Formula	Symmetry	Functional	CIELAB lightness L*	Redness (a*)	CIE b*	C*
Y₅Ni₂Te	I4/mcm	DFT (r2SCAN)	75	-1	0.00	1
SrAg₆Zn₆	Immm	DFT (r2SCAN)	90	0.00	5	5